First-principles data

| crystal | space group | theory | result |
|---|---|---|---|
| Ca3PbSe3S | Pm-3m, cubic | r2SCAN+rVV10 | unit cell volume (8 atoms) 208.6 Å³ |
| HfTiC | Pmn2_1, orthorhombic | r2SCAN+SOC | conventional cell volume 88.37 Å³; number of atoms in the cell 6 |
| NbI5 | P-1 | r2SCAN+rVV10 | unit cell volume (Z = 2) 462.0 Å³; volume per atom 38.50 Å³ |
| TiRh8 | I4/mmm, tetragonal | DFT-r2SCAN | unit cell volume 249.5 Å³; number of atoms in the cell 18 |
| 2H-indium arsenide | - | DFT-PBE | unit-cell volume (4 atoms) 118.6 Å³; volume per atom 29.64 Å³ |
| Be2SeTe | P-4m2, tetragonal | MS-PBEl | cell volume 80.20 Å³; number of formula units Z 1 |
| Mg4SnSiO8 | P3m1, trigonal | DFT-PBEsol | cell volume V 158.6 Å³; number of atoms in the cell 14 |
| YCo3GeB | P6/mmm, hexagonal | DFT-r2SCAN | volume of the conventional unit cell (12 atoms) 149.3 Å³; volume per atom 12.44 Å³ |
| In3NAsSb | Cm, monoclinic | DFT-PBEsol | volume of the conventional unit cell (Z = 2) 304.5 Å³ |
| ZnOsPd6 | P4/mmm, tetragonal | DFT-PBEsol | unit cell volume 114.2 Å³; number of formula units Z 1 |
| Ti4V9 | R-3m, rhombohedral | DFT-r2SCAN | unit-cell volume (hexagonal axes, Z = 3) 579.1 Å³ |
| BeTiN2 | P3m1, trigonal | DFT-PBE | unit cell volume 35.72 Å³; number of formula units Z 1 |